Within r2SCAN+rVV10, monoclinic HoSmLi2Te4 (P2/m) (remark: 4f levels left out) is found to have a ΔE_hull of 2 meV/atom, a ρ of 6.08 g/cm³ and a formation energy per atom including spin-orbit coupling of -1.509 eV per atom. Experimentally, ZnLiAs (F-43m) has a density of 4.58 g/cm³ (zincblende). half-Heusler ZnLiAs (F-43m) was studied in r2SCAN, where its ΔE_hull equals 0.0 meV/atom, its atomization energy per atom equals 2.60 eV per atom and its ρ equals 4.75 g/cm³. Within r2SCAN+U, Zn(VO)2(PO4)2 (Fdd2) is found to have a ΔE_hull of 54 meV/atom and a ρ of 4.10 g/cm³. monoclinic CeTlK2Br6 (P2_1/c) was studied in r2SCAN+U, where its ΔE_hull equals 26 meV/atom and its ρ equals 3.97 g/cm³. Within r2SCAN, trigonal ZnCuAgF6 (P-31c) is found to have a ΔE_hull of 17 meV/atom, an atomization energy per atom of 3.41 eV per atom and a ρ of 5.02 g/cm³. orthorhombic NpZnCsS3 (Cmcm) was studied in r2SCAN+rVV10, where its ΔE_hull equals 3 meV/atom, its atomization energy per atom equals 4.38 eV per atom, its ρ equals 5.26 g/cm³ and its formation energy per atom including spin-orbit coupling equals -1.548 eV per atom. tetragonal BeHg4Se5 (I-4) was studied in r2SCAN+rVV10, where its ΔE_hull equals 35 meV/atom, its atomization energy per atom equals 2.39 eV per atom, its ρ equals 7.72 g/cm³ and its formation energy per atom including spin-orbit coupling equals -0.367 eV per atom. Within r2SCAN, cubic Na2SiH6 (Fm-3m) is found to have a ΔE_hull of 0.0 meV/atom, an atomization energy per atom of 2.45 eV per atom and a ρ of 1.51 g/cm³. Within r2SCAN+U, Sr2YFe2AlO7 (Ima2) is found to have a ΔE_hull of 62 meV/atom and a ρ of 4.91 g/cm³. monoclinic IrCuTlBr6 (C2) was studied in r2SCAN+rVV10, where its ΔE_hull equals 59 meV/atom, its atomization energy per atom equals 3.02 eV per atom, its ρ equals 5.87 g/cm³ and its formation energy per atom including spin-orbit coupling equals -0.448 eV per atom. LaGaPo2 (R-3m) was studied in r2SCAN+rVV10, where its ΔE_hull equals 136 meV/atom, its atomization energy per atom equals 3.94 eV per atom, its ρ equals 7.27 g/cm³ and its formation energy per atom including spin-orbit coupling equals -0.809 eV per atom. Within r2SCAN, monoclinic GaCeSe2 (P2_1/m) is found to have a ΔE_hull of 63 meV/atom, an atomization energy per atom of 4.47 eV per atom and a ρ of 6.23 g/cm³.